Calculated properties

Rb2LiLuBr6 (space group Fm-3m) by r2SCAN+rVV10 => highest-frequency Br NQR line 39.7 MHz
HfTiAu6 (space group Pmm2) by r2SCAN => highest-frequency Hf NQR line 15.3 MHz, Vzz(Ti) -1.20 ×10²¹ V/m², (Vxx − Vyy)/Vzz at the Ti site 0.29